{"compound": "orthorhombic PtF₄", "space_group": "#43", "method": "DFT (r2SCAN)", "highest longitudinal piezoelectric constant e [C/m2]": 0.31, "effective d_33 along the optimum direction [pC/N]": 5.9, "largest shear component of the piezoelectric strain tensor [pC/N]": 6.5, "hydrostatic d coefficient magnitude [pC/N]": 8.7, "largest longitudinal piezoelectric voltage constant [mV m/N]": 178, "highest thickness coupling coefficient k_t² [%]": 7.2}
{"compound": "LiBaAs", "space_group": "P-6m2", "method": "r²SCAN+rVV10 and r²SCAN", "highest longitudinal piezoelectric constant e [C/m2]": 0.30, "effective d_33 along the optimum direction [pC/N]": 5.2, "largest shear component of the piezoelectric strain tensor [pC/N]": 10.3, "hydrostatic d coefficient magnitude [pC/N]": 0.0, "largest longitudinal piezoelectric voltage constant [mV m/N]": 41.6, "highest thickness coupling coefficient k_t² [%]": 0.9}
{"compound": "tetragonal ordered PtSe₀.₂₅S₀.₇₅", "space_group": "#115", "method": "DFT (r2SCAN)", "highest longitudinal piezoelectric constant e [C/m2]": 0.05, "effective d_33 along the optimum direction [pC/N]": 1.0, "largest shear component of the piezoelectric strain tensor [pC/N]": 2.7, "hydrostatic d coefficient magnitude [pC/N]": 0.0, "largest longitudinal piezoelectric voltage constant [mV m/N]": 7.8, "highest thickness coupling coefficient k_t² [%]": 0.0}
{"compound": "wurtzite LiBr", "space_group": "#186", "method": "DFT (r2SCAN)", "highest longitudinal piezoelectric constant e [C/m2]": 0.29, "effective d_33 along the optimum direction [pC/N]": 16.3, "largest shear component of the piezoelectric strain tensor [pC/N]": 22.0, "hydrostatic d coefficient magnitude [pC/N]": 0.3, "largest longitudinal piezoelectric voltage constant [mV m/N]": 327, "highest thickness coupling coefficient k_t² [%]": 5.5}
{"compound": "cubic PtHoSb", "space_group": "#216", "method": "DFT (r2SCAN)", "highest longitudinal piezoelectric constant e [C/m2]": 0.40, "effective d_33 along the optimum direction [pC/N]": 3.5, "largest shear component of the piezoelectric strain tensor [pC/N]": 6.1, "hydrostatic d coefficient magnitude [pC/N]": 0.0, "largest longitudinal piezoelectric voltage constant [mV m/N]": 20.0, "highest thickness coupling coefficient k_t² [%]": 0.5}
{"compound": "MgZn3Te4", "space_group": "I-42m", "method": "r²SCAN+rVV10 and r²SCAN", "highest longitudinal piezoelectric constant e [C/m2]": 0.00, "effective d_33 along the optimum direction [pC/N]": 0.0, "largest shear component of the piezoelectric strain tensor [pC/N]": 0.2, "hydrostatic d coefficient magnitude [pC/N]": 0.0, "largest longitudinal piezoelectric voltage constant [mV m/N]": 0.5, "highest thickness coupling coefficient k_t² [%]": 0.0}